First-principles data

Formula & Symmetry & Theory & Result \\
\hline
Sr2RuTaO6 & P4/mmm & PBEsol & cell volume (Z = 1) 125.8 Å³; volume per atom 12.58 Å³ \\
rhombohedral MgNiO2 & R-3m & r2SCAN+U & cell volume (hexagonal axes, 12 atoms) 110.6 Å³; volume per atom 9.220 Å³ \\
orthorhombic InAl2P3 & Imm2 & PBEsol & cell volume 263.2 Å³; number of formula units Z 2 \\
orthorhombic SrSeO4 (strontium selenate) & Cmcm & PBEsol & cell volume 376.9 Å³; number of formula units Z 4 \\
monoclinic Hf4Al2Si3Ge & Cm & SOGGA & cell volume 330.7 Å³; number of formula units Z 2 \\
rhombohedral AmSb (americium antimonide) & R-3m & r2SCAN & cell volume (hexagonal axes, 6 atoms) 195.5 Å³ \\
tetragonal CrPdAg2 & P4/mmm & PBEsol & cell volume (Z = 1) 62.31 Å³; volume per atom 15.58 Å³ \\
Pb(OH)2 & Fdd2 & PBE & cell volume (40 atoms) 556.4 Å³ \\
RhPtZnIn & Pmmm & BLYP & cell volume (4 atoms) 67.72 Å³ \\
monoclinic Ag3Tl3Te4Se2 & C2/m & r2SCAN & cell volume 643.6 Å³; number of atoms in the cell 24; volume per atom 26.82 Å³ \\
hexagonal Cs4Rb2SbP & P-6m2 & r2SCAN0 & cell volume 387.1 Å³; number of atoms in the cell 8 \\
cubic K2CuAlF6 & Fm-3m & r2SCAN & cell volume 523.2 Å³; number of formula units Z 4 \\
orthorhombic NbRuCo2 & Pmm2 & PBE & cell volume 156.1 Å³; number of formula units Z 3 \\
BaY2Mg3 & P4/mmm & r2SCAN & cell volume 190.0 Å³; number of formula units Z 1 \\
rhombohedral V2MnGaO6 & R3 & PBEsol & cell volume (hexagonal axes, 30 atoms) 298.1 Å³ \\
TiTaO4 & Cmm2 & r2SCAN & cell volume (60 atoms) 673.8 Å³ \\